Computed values

A $\mathrm{V_{Ga}}$ center in Ga$_2$Mg$_2$SeS$_4$ (P$\bar{3}$m1) was studied in hybrid DFT (HSE06), where its transition level above valence band (-1/-3) equals 0.80 eV and its transition level below conduction band (-1/-3) equals 0.54 eV. CuNaSe (P4/nmm) was studied in r²SCAN with spin–orbit coupling, where its valence spin splitting equals 0.00 meV, its valence spin splitting coefficient α equals 0.00 eV Å, its conduction spin splitting equals 0.00 meV and its conduction spin splitting coefficient α equals 0.00 eV Å. Within DFT (r2SCAN), La2Ni4Sn3Ge (P-4m2) is found to have a volume of 19.6 Å³/atom. ordered ZrI$_{2.5}$Br$_{0.5}$ (Amm2) was studied in rVV10, where its bulk modulus equals 17 GPa. LiNd4AgO8 (Cmmm) was studied in DFT (r2SCAN), where its volume equals 14.0 Å³/atom. Ge$_9$O$_3$N$_{10}$ (P2$_1$/m) was studied in DFT (r2SCAN), where its shear modulus equals 51 GPa and its Young's modulus equals 135 GPa. A $\mathrm{Ca_{Zr}}^{0}$ center in Cu$_2$ZrCa (P4/mmm) (supercell size: 32 atoms) was studied in vdW-DF2, where its density of states within about 0.4 eV of the Fermi level equals 0.766 states/eV per atom. Zn$_4$Au (I4/m) was studied in DFT (r2SCAN), where its states at the Fermi level per eV per atom of its element (Au 5d) equals 0.050 and its states at the Fermi level per eV per atom of its element (Zn 3d) equals 0.006. Within DFT (r2SCAN), InCu$_2$Pt$_6$ (P4$_2$/mnm) is found to have a mean interband ε2 from 800 to 2500 nm of 73. A $\mathrm{As_{S}}$ center (4-fold site) in BiSbOS$_2$ (Cmme) (substituted fraction x = 1/12) was studied in HSE06+D3(BJ) (remark: doubtful: it includes the strain energy of another functional's geometry), where its substitution energy equals 1.40 eV. Al$_6$ZnPdSr$_2$ (R$\bar{3}$) was studied in DFT (r2SCAN), where its wavelength (dip in reflectance) equals 500 nm and its reflectance (dip in reflectance) equals 58 %. Within hybrid DFT (HSE06), Au2SnSb (P4/mmm) is found to have a theoretical band gap of 0.00 eV. Within DFT (r2SCAN), Mg5ZnN4 (Pmmn) is found to have an electrons per atom (filled shells, Zn 3d) of 10, a band centre from the valence band top (filled shells, Zn 3d) of -5.75 eV, an electrons per atom (filled shells, N 2p) of 5.0 and a band centre from the valence band top (filled shells, N 2p) of -2.12 eV. Within DFT (r2SCAN), Sn$_2$RhNi (Pnnm) is found to have an absorption of a small sphere in water (400 to 700 nm) of 20 μm²/μm³ and an absorption of a small sphere in water (700 to 1350 nm) of 5.8 μm²/μm³. Within r²SCAN+rVV10, C5H11NO5S (P-1) is found to have an energy above hull of 253 meV/atom, a cohesive energy of 4.24 eV/atom and a density of 1.70 g/cm³. Within hybrid DFT (HSE06), Ni$_3$Sr$_2$ (Immm) is found to have a theoretical band gap of 0.00 eV. Within DFT (r2SCAN), the AlCuPt$_2$ (111) surface (P4/mmm) (AlCuPt2-terminated, with AlCuPt2 beneath) is found to have an outer atoms move out from slab middle (Cu) of 0.09 Å, an outer atoms move out from slab middle (Pt) of -0.09 Å and an outer atoms move out from slab middle (Al) of 0.03 Å. Within DFT (r2SCAN), NbIr$_2$Ba$_3$O$_9$ (P6$_3$/mmc) is found to have a volume of 13.7 Å³/atom. CuLaTe$_2$ (P2/m) was studied in r²SCAN+rVV10 shifted to the HSE06 gap, where its theoretical onset above band gap equals 0.45 eV, its onset of direct absorption at 10 per μm equals 1.95 eV, its direct absorption at 589 nm equals 15 per μm and its efficiency of an ideal solar cell 0.5 μm thick by direct absorption equals 19.5 %. Within r²SCAN+rVV10 shifted to the HSE06 gap, MgSrBaP$_2$ (Cmc2$_1$) is found to have a refractive index at long wavelengths of 2.69, an electronic permittivity of 7.24, a refractive index at 589 nm of 3.12, a birefringence at long wavelengths of 0.026, a birefringence at 589 nm of 0.051 and an onset of direct absorption at 1 per μm of 1.94 eV. Within DFT (r2SCAN), Al$_5$Ni$_2$Hf$_4$ (P2/m) is found to have an electrons per atom (filled shells, Hf 5d) of 3.2, a band centre from the Fermi level (filled shells, Hf 5d) of -2.47 eV, an electrons per atom (filled shells, Ni 3d) of 8.8, a band centre from the Fermi level (filled shells, Ni 3d) of -2.69 eV, an electrons per atom (filled shells, Al 3p) of 2.3 and a band centre from the Fermi level (filled shells, Al 3p) of -3.03 eV. Within hybrid DFT (HSE06), $\mathrm{V_{O}}$-$\mathrm{Mg_{Ti}}$ in anatase (titanium dioxide) is found to have a net spin moment (charge 0) of 0 μB. Al$_5$Ga$_4$Zn$_2$ (P$\bar{1}$) was studied in DFT (r2SCAN), where its colour CIELAB (L*) equals 95, its colour CIELAB (a*) equals 0.00, its colour CIELAB (b*) equals 0.00 and its colour CIELAB (C*) equals 0.00. Within DFT (r2SCAN), TiCuKS$_3$ (P2$_1$/m) is found to have an electron mass (along b) of 0.53 m_e, an electron mass (at 4° from the normal to the bc plane) of 3.0 m_e and an electron mass (at 4° from c) of 7.7 m_e.